{"formula": "hexagonal Sr₅Cu₄", "sg": "No. 193", "xc": "r²SCAN", "mean Bader effective charge QB of Sr [e]": 1.19, "mean Bader effective charge QB of Cu [e]": -1.49}
{"formula": "tetragonal La₂Pt₄CuAs₃", "sg": "No. 115", "xc": "r²SCAN", "mean imaginary dielectric constant ε₂ due to interband transitions at wavelengths of 800 to 2500 nm": 25}
{"formula": "monoclinic Tl₃Ce₂MnS₆", "sg": "No. 12", "xc": "r²SCAN+rVV10", "electronic DOS at the Fermi energy [per eV per atom]": 0.93}
{"formula": "Pd2BiSb", "sg": "P-6m2", "xc": "r²SCAN", "ωp [eV]": 7.03, "root-mean-square Fermi velocity [×10⁵ m/s]": 9.80, "ρ0 × λ [×10⁻¹⁶ Ω m²]": 10.1, "smallest intraband plasma frequency [eV]": 6.81, "ħω_p (max) [eV]": 7.14, "ρλ product along the best axis [×10⁻¹⁶ Ω m²]": 9.74}
{"formula": "InAl3As4", "sg": "P-43m", "case": "(210) surface, ending in half a plane of InAl over As, from the bulk band edges", "xc": "HSE", "VBM depth below vacuum [eV]": 5.7}
{"formula": "orthorhombic gallium vanadate (GaVO₄)", "sg": "No. 63", "case": "vanadium vacancy (Vac_V), at the defect's most favorable μ limit", "xc": "r²SCAN with HSE06 band edges", "remark": "further charges may be stable", "formation energy for EF in the middle of the band gap [eV]": 6.11}
{"formula": "rhombohedral AgScS₂", "sg": "No. 160", "case": "element: Ag", "xc": "r²SCAN+rVV10", "minimum phonon wavenumber over q = 0 optical modes and cell-doubling modes (r²SCAN with a dispersion correction) [1/cm]": 14}
{"formula": "Zr3NbC4", "sg": "R-3m", "xc": "r²SCAN", "u_rms of Zr along c at 298 K [Å]": 0.050, "rms vibrational amplitude of zirconium in a direction perpendicular to c at 298 K [Å]": 0.049, "u_rms of Nb along c at 298 K [Å]": 0.051, "rms vibrational amplitude of niobium in a direction perpendicular to c at 298 K [Å]": 0.062, "u_rms of C along c at 298 K [Å]": 0.060, "rms vibrational amplitude of carbon in a direction perpendicular to c at 298 K [Å]": 0.060}
{"formula": "tetragonal Ti₂Nb₂Ni₂C", "sg": "No. 119", "xc": "r²SCAN", "electronic DOS at the Fermi energy [per eV per atom]": 0.90}
{"formula": "Zr5Al3C2", "sg": "C2/c", "case": "no spin", "xc": "r²SCAN", "mass density [g/cc]": 5.42, "cohesive energy Ec [eV atom⁻¹]": 6.12, "D(EF) [per eV per atom]": 0.453}
{"formula": "monoclinic Ba₂O(OH)₂", "sg": "No. 12", "xc": "r²SCAN", "hull distance [meV/atom]": 19, "cohesive energy Ec [eV atom⁻¹]": 4.62, "mass density [g/cc]": 5.02}
{"formula": "Ba3GeO", "sg": "Pnma", "case": "electrons", "xc": "HSE06 + SOC", "Seebeck coefficient α for a doping density of 1e+18/cm³ at 300 K [μV K⁻¹]": -378, "Seebeck coefficient α for a doping density of 1e+19/cm³ at 300 K [μV K⁻¹]": -193, "Seebeck coefficient α for a doping density of 1e+20/cm³ at 300 K [μV K⁻¹]": -75, "Seebeck coefficient α for a doping density of 1e+21/cm³ at 300 K [μV K⁻¹]": -33}
{"formula": "orthorhombic Pd₂PtGe", "sg": "No. 62", "case": "(0 1 1) facet, slab: large", "xc": "r²SCAN", "DFT-r2SCAN adsorption energy of atomic hydrogen [eV]": -0.59, "DFT-r2SCAN adsorption energy of atomic sulfur [eV]": -1.10, "r2SCAN-calculated ΔΔE_ads(H − S) [eV]": 0.50}
{"formula": "monoclinic Ba₂GeAs₂", "sg": "No. 14", "xc": "r²SCAN+rVV10", "valence-band hole effective mass at an angle of 7° to the reciprocal axis a* [mₑ]": 0.58, "m* of holes at 7° from the c-axis [mₑ]": 1.2, "mh* (∥ b) [mₑ]": 1.3}
{"formula": "langasite-type Sr₃Fe₃NbSi₂O₁₄", "xc": "r²SCAN+U", "√⟨u²⟩ per Cartesian component for Sr at 0 K [Å]": 0.042, "√⟨u²⟩ per Cartesian component for Fe at 0 K [Å]": 0.042, "√⟨u²⟩ per Cartesian component for Nb at 0 K [Å]": 0.036, "√⟨u²⟩ per Cartesian component for Si at 0 K [Å]": 0.044, "√⟨u²⟩ per Cartesian component for O at 0 K [Å]": 0.062}
{"formula": "stannite Cu₂CdSiTe₄", "sg": "No. 121", "case": "for T = 600 K", "xc": "r²SCAN+rVV10", "lattice contribution to the thermal conductivity [W m⁻¹ K⁻¹]": 2.2, "isotope-pure lattice thermal conductivity (LTC) [W m⁻¹ K⁻¹]": 2.2, "lattice thermal conductivity κL for 100 nm grains [W m⁻¹ K⁻¹]": 1.4, "phonon thermal diffusivity [mm²/s]": 1.5, "ρc_v [MJ/(m³ K)]": 1.48, "Cv-weighted anharmonic phonon linewidth as % of frequency": 4.2}
{"formula": "chalcopyrite AgGaSe2", "sg": "I-42d", "case": "interstitial Se", "xc": "r²SCAN with HSE06 band edges", "E_ZPL (electron capture, initial charge +1) [eV]": 1.04, "dFC (electron capture, initial charge state +1) [eV]": 0.10, "emission maximum assuming radiative electron capture by a center of charge +1 [eV]": 0.94, "luminescence band width at 300 K for capture of an electron by the defect with charge +1 [eV]": 0.17}
{"formula": "amorphous Al2O3", "case": "La on Al's site", "xc": "HSE", "remark": "this method missed its lab check; a learned potential made the glass; only 3 of 6 sites gave a value", "site-to-site standard deviation of the vertical transition level (+1 → 0) relative to the valence band maximum [eV]": 0.34, "site-to-site standard deviation of the vertical transition level (-1 → 0) relative to the valence band maximum [eV]": 0.70}
{"formula": "Mg2NbN3", "sg": "C2/c", "xc": "r²SCAN", "[101̄] hole mass [mₑ]": 0.46, "hole effective mass at 23 degrees from the direction perpendicular to the ab plane [mₑ]": 0.79, "mh* (∥ b) [mₑ]": 1.4}
{"formula": "monoclinic HoIBr₂", "sg": "No. 12", "xc": "r²SCAN+rVV10", "conduction-band effective mass at 2° from [101] [mₑ]": 0.63, "effective electron mass in the b direction [mₑ]": 0.64, "conduction-band effective mass at 4° from [101̄] [mₑ]": 2.2}
{"formula": "Rb2NiF4", "sg": "I4/mmm", "xc": "r²SCAN+U", "vibrational Helmholtz energy A_vib at 50 K [meV/atom]": 37, "vibrational Helmholtz energy A_vib at 100 K [meV/atom]": 34, "vibrational Helmholtz energy A_vib at 200 K [meV/atom]": 17, "vibrational Helmholtz energy A_vib at 298 K [meV/atom]": -9, "vibrational Helmholtz energy A_vib at 600 K [meV/atom]": -133, "vibrational Helmholtz energy A_vib at 1000 K [meV/atom]": -356}
{"formula": "AsPO5", "sg": "P212121", "case": "neutral O vacancy, site 4a at 0.09 0.82 0.04, O-rich", "xc": "r²SCAN", "E_form [eV]": 2.9}
{"formula": "orthorhombic Ca₂NiZn₂", "sg": "No. 72", "xc": "r²SCAN", "CIELAB lightness L*": 78, "colour parameter a*": 2, "color parameter b*": 1, "CIELAB chroma C*": 2}
{"formula": "hexagonal Tb₃WO₆(BO₃)", "sg": "No. 173", "case": "(101̄0) facet, top layer O, then O and O", "xc": "r²SCAN", "vertical relaxation of surface oxygen (negative towards the centre of the slab) [Å]": 0.38}
{"formula": "rhombohedral ordered Mg₀.₆Cd₀.₄O", "sg": "No. 166", "xc": "r²SCAN", "mass density [g/cc]": 5.84, "decomposition energy ΔEd (compound minus competing phases) [meV/atom]": 71, "cohesive energy Ec [eV atom⁻¹]": 4.36}
{"formula": "triclinic BaLaZnRuO₆", "sg": "No. 1", "xc": "r²SCAN", "absolute value of the nuclear quadrupole coupling constant of lanthanum [MHz]": 48.1, "highest ν_NQR(La) [MHz]": 10.3, "electric field gradient (EFG) Vzz at zinc nuclei [×10²¹ V/m²]": 0.74, "EFG asymmetry (Zn)": 0.40, "absolute value of the nuclear quadrupole coupling constant of zinc [MHz]": 2.20, "highest ν_NQR(Zn) [MHz]": 0.640}
{"formula": "monoclinic Ca₂LaHfAs₄", "sg": "No. 10", "xc": "r²SCAN+rVV10", "formation energy [eV atom⁻¹]": -1.4}
{"formula": "monoclinic Mg₈PdCu₂", "sg": "No. 12", "xc": "r²SCAN", "wavelength of the dip in R(λ) [nm]": 740, "dip reflectance [%]": 73}
{"formula": "C6H6FeN3O2S", "sg": "P-1", "xc": "r²SCAN+rVV10", "distance between the nearest carbon and hydrogen atoms [Å]": 1.08, "distance between the nearest oxygen and nitrogen atoms [Å]": 1.16, "distance between the nearest carbon and nitrogen atoms [Å]": 1.33, "distance between the nearest iron and nitrogen atoms [Å]": 1.63, "distance between the nearest carbon and sulfur atoms [Å]": 1.81}
{"formula": "rhombohedral MgNi₄O₈", "sg": "No. 166", "xc": "r²SCAN+U", "minimum directional thermal expansion coefficient at 300 K (r2SCAN+U) [ppm/°C]": 5.2, "maximum directional thermal expansion coefficient at 300 K (r2SCAN+U) [ppm/°C]": 9.8}
{"formula": "ZrRu(110)/cubic GaN(110) interface", "xc": "r²SCAN+rVV10", "closest atomic contact across the interface [Å]": 2.34, "interfacial dipole shift [eV]": 0.64}
{"formula": "Ge(111)/LuPO₄(100) interface", "xc": "r²SCAN+rVV10", "work of separation W_sep [J/m²]": 0.77, "closest atomic contact across the interface [Å]": 2.04, "interfacial dipole shift [eV]": 0.44}